Simulation summary

At the r2SCAN+rVV10 level, Rb5PtO2Se (space group No. 123) shows a unit-cell volume of 281.9 Å³, a number of formula units Z of 1 and a volume per atom of 31.32 Å³.

At the PBEsol level, Zr2N2S (space group No. 194) shows a unit-cell volume (Z = 2) of 142.4 Å³.